Calculated properties

BaAu4Zn2 (I4/mmm) by DFT-r2SCAN -> quadrupole coupling size (Zn) 1.07 MHz, highest NQR line (Zn) 0.320 MHz
Nb-Ru-Ga compound Nb3Ru4Ga (R-3m, rhombohedral) by DFT-r2SCAN -> density 10.3 g/cm³